With r2SCAN meta-GGA, we obtain for Zr3Pr2O8Cl2 (Pbcn) a cell volume of 987.6 Å³, a number of formula units Z of 4 and a volume per atom of 16.46 Å³.
With HISS, we obtain for Mg2Pb4S3Se3 (Cm) a unit-cell volume of 594.1 Å³ and a number of atoms in the cell of 24.
With r2SCAN meta-GGA, we obtain for ZnIrZr4 (I422) a cell volume of 238.3 Å³ and a number of formula units Z of 2.
Calculations on BaNa2O (P4/nmm) with DFT (PBEsol) yield a volume of the conventional unit cell of 226.2 Å³ and a number of formula units Z of 2.
With EAM (force field), we obtain for L12 AuCu3 a volume of the conventional unit cell of 52.74 Å³, a number of formula units Z of 1 and a volume per atom of 13.18 Å³.
With r2SCAN meta-GGA, we obtain for rubidium periodate (I4_1/a) a volume of the conventional unit cell of 457.4 Å³ and a number of formula units Z of 4.
Calculations on NiCoSi2 (P2_1/m) with DFT (PBEsol) yield a volume of the conventional unit cell of 92.80 Å³ and a number of formula units Z of 2.
With r2SCAN meta-GGA, we obtain for Fe2BO6C (R32) a unit cell volume (hexagonal axes, Z = 3) of 280.2 Å³.
With r2SCAN meta-GGA, we obtain for NaTi2O2N (P-3m1) a volume of the unit cell of 60.78 Å³ and a number of atoms in the cell of 6.
Calculations on InGaP2 (P3m1) with DFT (PBE) yield a volume of the conventional unit cell of 190.2 Å³ and a number of formula units Z of 2.
With DFT (PBEsol), we obtain for BiGaPt2Hf2 (Fdd2) a cell volume (Z = 8) of 989.7 Å³.
With SevenNet-0+D3(BJ) (machine-learned potential), we obtain for Li4RbCs3Si2O8 (P1) a cell volume of 278.1 Å³ and a number of atoms in the cell of 18.
With MACE-MPA-0 (machine-learned potential), we obtain for Fe7PtMnNi5 (P4mm) a volume of the unit cell of 165.1 Å³ and a number of atoms in the cell of 14.
Calculations on Ba2SbBr (P4/mmm) with DFT (PBEsol) yield a unit cell volume (Z = 1) of 158.7 Å³ and a volume per atom of 39.68 Å³.
With r²SCAN+rVV10, we obtain for GaC3N5 (Pm) a volume of the unit cell (72 atoms) of 1011 Å³.
Calculations on YLaSbN2 (I4mm) with MACE-MPA-0 (machine-learned potential) (remark: doubtful: it relaxed to a cell whose proportions differ from the given one's by over 8%) yield a cell volume (10 atoms) of 228.6 Å³.
Calculations on Fe2K5P4 (I222) with r2SCAN meta-GGA yield a unit cell volume of 626.6 Å³ and a number of formula units Z of 2.
With r²SCAN+D3(BJ), we obtain for TiZrHf2Se8 (P2) a unit cell volume (12 atoms) of 292.8 Å³.
Calculations on Ti4CrGe3 (P-31m) with r2SCAN meta-GGA yield a unit cell volume (Z = 2) of 245.4 Å³ and a volume per atom of 15.34 Å³.
With HSE06 hybrid DFT, we obtain for Cs2Ag2HfS4 (C222) a unit cell volume (18 atoms) of 540.7 Å³.
Calculations on Li2H2SO5 (P2_1) with MACE-MPA-0 (machine-learned potential) yield a cell volume V (20 atoms) of 221.6 Å³.
With r2SCAN meta-GGA, we obtain for InGaSe3 (C2/m) a unit cell volume (20 atoms) of 500.3 Å³.
Calculations on AuCu3-type YSn3 (Pm-3m) with DFT (PBEsol) yield a unit cell volume of 100.2 Å³ and a number of atoms in the cell of 4.
With r2SCAN meta-GGA, we obtain for PuNaRb2OF5 (I4mm) a unit cell volume of 356.4 Å³ and a number of formula units Z of 2.
With r2SCAN meta-GGA, we obtain for Zr2AcN3 (P-3m1) a unit cell volume of 85.92 Å³ and a number of formula units Z of 1.
Calculations on Sr2TiMoO6 (Fm-3m) with LAK yield a unit cell volume (40 atoms) of 504.8 Å³.
With r2SCAN meta-GGA, we obtain for Ba3Er2O5Te (P4/mmm) a unit-cell volume (11 atoms) of 227.7 Å³.
With r2SCAN meta-GGA, we obtain for ZrGeSi2O8 (P3) a cell volume V of 224.3 Å³, a number of atoms in the cell of 12 and a volume per atom of 18.69 Å³.
With r2SCAN meta-GGA, we obtain for PdYAs (Pnma) a unit cell volume (Z = 4) of 230.8 Å³.
With r2SCAN meta-GGA, we obtain for strontium nitrate (Pa-3) a volume of the unit cell of 468.7 Å³, a number of atoms in the cell of 36 and a volume per atom of 13.02 Å³.
Calculations on Mo4Nb3Ta (Pmmm) with SCAN+rVV10 yield a cell volume of 131.6 Å³ and a number of formula units Z of 1.
With DFT (PBE), we obtain for face-centered cubic copper a unit-cell volume of 48.10 Å³ and a number of atoms in the cell of 4.